PtSi<sub>64</sub> (#166)
functional: r2SCAN shifted to the HSE06 gap
long-wavelength index of refraction: 3.46
electronic dielectric constant: 12.0
real refractive index (589 nm): 3.96
long-wavelength birefringence: 0.085
birefringence at a wavelength of 589 nm: 0.112
lowest photon energy with direct absorption coefficient α<sub>dir</sub> ≥ 1 μm⁻¹: 1.47 eV

BaNdCuO<sub>2</sub>(BO<sub>3</sub>) (#100)
functional: r2SCAN
remark: without LO-TO splitting
ω<sub>max</sub>(Γ): 1250 cm^-1

Ni<sub>2</sub>Sb<sub>3</sub>Te (#6)
functional: r2SCAN
density of states at the Fermi level: 0.42 per eV per atom

Pb2Ti3O8 (C2/m), Pb migration by the interstitial mechanism, charge: 2, path: the easiest
functional: HSE06 on a learned potential's paths
migration barrier: 0.35 eV